DFT results

Task: estimate the PBE0 result for La on Hf's site next to Sn on Hf's site in monoclinic HfO2 (P21/c) (remark: the host may rearrange around La_Hf(+2)).
Answer: pairing energy ((La<sub>Hf</sub>-Sn<sub>Hf</sub>)<sup>2+</sup> formed from La<sub>Hf</sub><sup>2+</sup> + Sn<sub>Hf</sub><sup>0</sup>, positive = bound) 0.43 eV

Q: What does HSE06 give for Ca on Zr's site next to Ti on Zr's site in monoclinic ZrO2 (P21/c)?
A: The pairing energy ((Ca<sub>Zr</sub>-Ti<sub>Zr</sub>)<sup>2-</sup> formed from Ca<sub>Zr</sub><sup>2-</sup> + Ti<sub>Zr</sub><sup>0</sup>, positive = bound) is 0.35 eV and the pairing energy ((Ca<sub>Zr</sub>-Ti<sub>Zr</sub>)<sup>3-</sup> formed from Ca<sub>Zr</sub><sup>2-</sup> + Ti<sub>Zr</sub><sup>-</sup>, positive = bound) is -0.25 eV.

Q: What does r²SCAN give for the (V<sub>O</sub> + N<sub>O</sub>) complex in sapphire (alumina)?
A: The pairing energy ((N<sub>O</sub>-V<sub>O</sub>)<sup>4+</sup> formed from N<sub>O</sub><sup>2+</sup> + V<sub>O</sub><sup>2+</sup>, positive = bound) is -0.37 eV, the pairing energy ((N<sub>O</sub>-V<sub>O</sub>)<sup>3+</sup> formed from N<sub>O</sub><sup>+</sup> + V<sub>O</sub><sup>2+</sup>, positive = bound) is -0.11 eV, the pairing energy ((N<sub>O</sub>-V<sub>O</sub>)<sup>2+</sup> formed from N<sub>O</sub><sup>0</sup> + V<sub>O</sub><sup>2+</sup>, positive = bound) is 0.44 eV, the pairing energy ((N<sub>O</sub>-V<sub>O</sub>)<sup>+</sup> formed from N<sub>O</sub><sup>-</sup> + V<sub>O</sub><sup>2+</sup>, positive = bound) is 1.50 eV, the pairing energy ((N<sub>O</sub>-V<sub>O</sub>)<sup>0</sup> formed from N<sub>O</sub><sup>-</sup> + V<sub>O</sub><sup>+</sup>, positive = bound) is 0.87 eV and the pairing energy ((N<sub>O</sub>-V<sub>O</sub>)<sup>-</sup> formed from N<sub>O</sub><sup>-</sup> + V<sub>O</sub><sup>0</sup>, positive = bound) is 0.25 eV.

Q: What does PBE0 give for the (Mg<sub>Al</sub> + C<sub>N</sub>) complex in wurtzite aluminum nitride (P6<sub>3</sub>mc, #186) (remark: C_N–Mg_Al(+5) can rearrange into a lower defect; C_N–Mg_Al(+5) may not be converged; C_N(+5) may not be converged)?
A: The pairing energy ((C<sub>N</sub>-Mg<sub>Al</sub>)<sup>5+</sup> formed from C<sub>N</sub><sup>5+</sup> + Mg<sub>Al</sub><sup>0</sup>, positive = bound) is 2.90 eV.